We ran r2SCAN on ZnNbHf (Amm2, orthorhombic) and found that its energy above the hull (EAH) is 82 meV/atom, its E_coh is 4.84 eV atom⁻¹, its density of states at the Fermi level is 0.87 per eV per atom, its γ_band is 6.12 mJ/(mol K²), its density is 10.42 g/cm³ and its E_form (SOC) is -0.085 eV atom⁻¹. We ran r2SCAN on LaRuIrGa2 (I-4m2) and found that its energy above the hull (EAH) is 0.0 meV/atom, its E_coh is 5.29 eV atom⁻¹, its density of states at the Fermi level is 0.32 per eV per atom, its γ_band is 3.80 mJ/(mol K²), its density is 10.08 g/cm³ and its E_form (SOC) is -0.672 eV atom⁻¹. When Rh2HfGe (Cmcm) is calculated with r2SCAN, the energy above the hull (EAH) is 48 meV/atom, the E_coh is 6.14 eV atom⁻¹, the density of states at the Fermi level is 0.50 per eV per atom, the γ_band is 4.76 mJ/(mol K²), the density is 12.01 g/cm³ and the E_form (SOC) is -0.861 eV atom⁻¹. We ran a learned potential, harmonic, at constant volume, without any electrons' part, on a structure that the potential relaxed and DFT didn't on ZrAlCuSiN4 (Pc, monoclinic) and found that its harmonic vibrational heat capacity at T = 298 K using a machine-learning force field (MLFF) is 132.8 J/(mol K). We ran r2SCAN on ZnNdAsO (P4/nmm, tetragonal) and found that its S_vib(50 K) is 14.0 J/(mol K), its S_vib(100 K) is 44.0 J/(mol K), its S_vib(200 K) is 92.4 J/(mol K), its S_vib(298 K) is 126.8 J/(mol K), its S_vib(600 K) is 192.4 J/(mol K) and its S_vib(1000 K) is 242.4 J/(mol K). We ran r²SCAN+rVV10 on amorphous titanium bismuth oxide (Bi/(Ti+Bi) = 0.2) (remark: a learned potential made the glass) and found that its phonon entropy S_ph (T = 300 K) is 2.31 k_B per atom and its ZPE is 70.0 meV/atom. We ran r2SCAN on BaRh6As4 (P-6m2) and found that its energy above the hull (EAH) is 98 meV/atom, its E_coh is 4.81 eV atom⁻¹, its density of states at the Fermi level is 0.49 per eV per atom, its γ_band is 12.6 mJ/(mol K²) and its density is 9.80 g/cm³. When Ru2NiYC (P4/mmm, tetragonal) is calculated with r2SCAN, the energy above the hull (EAH) is 72 meV/atom, the E_coh is 6.01 eV atom⁻¹, the density of states at the Fermi level is 0.32 per eV per atom, the γ_band is 3.75 mJ/(mol K²) and the density is 8.86 g/cm³. We ran r2SCAN on CrBa3O6 (Cmc2_1, orthorhombic) and found that its molar heat capacity at constant volume at 50 K is 71 J/(mol K), its molar heat capacity at constant volume at 100 K is 122 J/(mol K), its molar heat capacity at constant volume at 200 K is 176 J/(mol K), its molar heat capacity at constant volume at 298 K is 202 J/(mol K), its molar heat capacity at constant volume at 600 K is 233 J/(mol K) and its molar heat capacity at constant volume at 1000 K is 243 J/(mol K). When Ga2IrRhBa (P4/nmm, tetragonal) is calculated with r2SCAN, the energy above the hull (EAH) is 97 meV/atom, the E_coh is 4.66 eV atom⁻¹, the density of states at the Fermi level is 0.42 per eV per atom, the γ_band is 5.00 mJ/(mol K²), the density is 9.45 g/cm³ and the E_form (SOC) is -0.588 eV atom⁻¹. When NiPtMo2 (Pmmm, orthorhombic) is calculated with PBEsol, the wavenumber of the lowest-lying optical phonon at the Brillouin zone centre (negative if imaginary) is 122.6 cm-1, the linear CTE α_avg (300 K) is 7.718 ppm/°C, the mode-averaged Grüneisen parameter at T = 300 K is 2.259, the C_P(T = 300 K) is 98.04 J/(mol K) and the S at 298.15 K is 131.04 J/(mol K). We ran r2SCAN on Zr6ZnAl (P4/mmm) and found that its energy above the hull (EAH) is 11 meV/atom, its E_coh is 5.12 eV atom⁻¹, its density of states at the Fermi level is 0.88 per eV per atom, its γ_band is 16.64 mJ/(mol K²) and its density is 6.41 g/cm³. We ran PBEsol+DMFT on the (010) surface of IrNb8 (Fmmm, orthorhombic) (9.7 Å thick film) and found that its Sommerfeld constant is 28.062 mJ/(mol K²). We ran PBEsol+DMFT on In8NiSc2 (P4/mmm, tetragonal) and found that its Sommerfeld constant is 8.89 mJ/(mol K²). We ran PBEsol+DMFT on GaPtV (P6_3/mmc, hexagonal) (remark: not the ground state) and found that its Sommerfeld constant is 16.845 mJ/(mol K²). When Au5Pt5Sr2 (Pmmm, orthorhombic) is calculated with r2SCAN, the energy above the hull (EAH) is 0.0 meV/atom, the E_coh is 4.65 eV atom⁻¹, the density of states at the Fermi level is 0.38 per eV per atom, the γ_band is 10.7 mJ/(mol K²), the density is 14.86 g/cm³ and the E_form (SOC) is -0.550 eV atom⁻¹. When Al2MoO6 (P42/mnm) is calculated with r2SCAN, the molar heat capacity at constant volume at 50 K is 9.0 J/(mol K), the molar heat capacity at constant volume at 100 K is 39.6 J/(mol K), the molar heat capacity at constant volume at 200 K is 109.8 J/(mol K), the molar heat capacity at constant volume at 298 K is 153.9 J/(mol K), the molar heat capacity at constant volume at 600 K is 201.6 J/(mol K) and the molar heat capacity at constant volume at 1000 K is 216.0 J/(mol K). We ran r²SCAN+rVV10 on amorphous Sb24S50Te26 (remark: a learned potential made the glass) and found that its phonon entropy S_ph (T = 300 K) is 4.85 k_B per atom and its ZPE is 28.7 meV/atom. We ran r2SCAN on Mg4IrPdSi2 (P-6m2) and found that its S_vib(50 K) is 13.6 J/(mol K), its S_vib(100 K) is 57.6 J/(mol K), its S_vib(200 K) is 147.2 J/(mol K), its S_vib(298 K) is 214.4 J/(mol K), its S_vib(600 K) is 346.4 J/(mol K) and its S_vib(1000 K) is 446.4 J/(mol K). We ran PBEsol+DMFT on CaMg3CuSe5 (Imm2) and found that its Sommerfeld constant is 6.71 mJ/(mol K²). When IrCo2PdGa4 (R-3m) is calculated with PBEsol+DMFT, the Sommerfeld constant is 43.296 mJ/(mol K²). We ran r2SCAN on Ga2Cu6N (Fm-3m, cubic) and found that its wavenumber of the lowest-lying optical phonon at the Brillouin zone centre (negative if imaginary) is 61.68 cm-1, its linear CTE α_avg (300 K) is 17.49 ppm/°C, its mode-averaged Grüneisen parameter at T = 300 K is 2.251, its C_P(T = 300 K) is 219.87 J/(mol K) and its S at 298.15 K is 343.62 J/(mol K). When Mg8NiIn2 (Immm) is calculated with r²SCAN+DMFT at 600 K with a fixed double counting, the share of the density of states projected onto magnetic ions at the poorer gap edge in dynamical mean-field theory (0 if there is no gap or a wide band sets it) is 0.00 % and the electronic heat capacity coefficient by DMFT is 11 mJ/(mol K²). We ran r²SCAN+rVV10 on BiCa3N (P6_3/mmc, hexagonal) and found that its molar heat capacity at constant volume at 50 K is 35.0 J/(mol K), its molar heat capacity at constant volume at 100 K is 68.5 J/(mol K), its molar heat capacity at constant volume at 200 K is 100.0 J/(mol K), its molar heat capacity at constant volume at 298 K is 111.5 J/(mol K), its molar heat capacity at constant volume at 600 K is 121.0 J/(mol K) and its molar heat capacity at constant volume at 1000 K is 123.5 J/(mol K). We ran r2SCAN on Ga2Au2Ag5 (C2/m, monoclinic) and found that its energy above the hull (EAH) is 76 meV/atom, its E_coh is 3.01 eV atom⁻¹, its density of states at the Fermi level is 0.29 per eV per atom, its γ_band is 6.03 mJ/(mol K²), its density is 11.11 g/cm³ and its E_form (SOC) is -0.028 eV atom⁻¹. We ran r2SCAN on Ga4Rh2RuLa (R-3m, rhombohedral) and found that its energy above the hull (EAH) is 54 meV/atom, its E_coh is 4.73 eV atom⁻¹, its density of states at the Fermi level is 0.37 per eV per atom, its γ_band is 6.88 mJ/(mol K²) and its density is 8.70 g/cm³. When Ga2Mn3MoC2 (P3m1, trigonal) is calculated with r2SCAN, the energy above the hull (EAH) is 34 meV/atom, the E_coh is 4.68 eV atom⁻¹, the density of states at the Fermi level is 0.46 per eV per atom, the γ_band is 8.56 mJ/(mol K²) and the density is 7.45 g/cm³. When MgInAlS4 (I-4) is calculated with r2SCAN, the molar heat capacity at constant volume at 50 K is 37.8 J/(mol K), the molar heat capacity at constant volume at 100 K is 80.5 J/(mol K), the molar heat capacity at constant volume at 200 K is 132.3 J/(mol K), the molar heat capacity at constant volume at 298 K is 151.9 J/(mol K), the molar heat capacity at constant volume at 600 K is 168.7 J/(mol K) and the molar heat capacity at constant volume at 1000 K is 172.2 J/(mol K). We ran r2SCAN on Mg3TcN4 (Pmn21) and found that its energy above the hull (EAH) is 3 meV/atom, its E_coh is 4.54 eV atom⁻¹, its density of states at the Fermi level is 0.30 per eV per atom, its γ_band is 5.68 mJ/(mol K²) and its density is 3.69 g/cm³. When ordered ScAs0.2P0.8 (I4/m, tetragonal) is calculated with r2SCAN, the energy above the hull (EAH) is 4 meV/atom, the E_coh is 5.32 eV atom⁻¹, the density of states at the Fermi level is 0.10 per eV per atom, the γ_band is 0.48 mJ/(mol K²) and the density is 3.67 g/cm³. When CoOBr2 (Immm) is calculated with r²SCAN+U+rVV10, the energy above the hull (EAH) is 350 meV/atom, the density of states at the Fermi level is 0.56 per eV per atom, the γ_band is 5.28 mJ/(mol K²) and the density is 4.79 g/cm³. We ran r2SCAN on Zn2Au4MgBa (R-3m, rhombohedral) and found that its energy above the hull (EAH) is 110 meV/atom, its E_coh is 3.02 eV atom⁻¹, its density of states at the Fermi level is 0.35 per eV per atom, its γ_band is 6.64 mJ/(mol K²), its density is 10.65 g/cm³ and its E_form (SOC) is -0.477 eV atom⁻¹.